| Compound | Symmetry | Theory | Result |
|---|---|---|---|
| Na4Ce3NpS8 | R-3m | r²SCAN | unit cell volume (hexagonal axes) 1186 Å³; number of atoms in the cell 48 |
| copper aluminum ditelluride | Pmc21 | r²SCAN | volume of the unit cell (Z = 2) 219.1 Å³ |
| PdCu | R-3m | r²SCAN | unit-cell volume (hexagonal axes, 6 atoms) 80.50 Å³ |
| BaGe2P2 | P42mc | r²SCAN | volume of the conventional unit cell 501.0 Å³; number of formula units Z 4; volume per atom 25.05 Å³ |